Compound; Symmetry; Case; Theory; Result; expt.
rh-In2O3; -; -; an independent-particle absorption spectrum (r²SCAN, shifted to G0W0's gap); "Abbe number V_d 22.9; spread of the absorption onset energy E_onset between polarisations 0.12 eV; photovoltaic efficiency limit for an absorber thickness of 500 nm 1.9 %; linear absorption coefficient at a wavelength of 315 nm 8.71 per μm; Δn at 315 nm 0.101; RI at 315 nm 2.29"; In2O3 (Ia-3): refractive index = 1.95 (at 1250 nm)
ordered K0.5Li1.5S; No. 129; gap: HSE06, wavelength: 589, thickness: 500; an independent-particle absorption spectrum (r²SCAN+rVV10, shifted to HSE06's gap); Abbe number V_d 24.7; -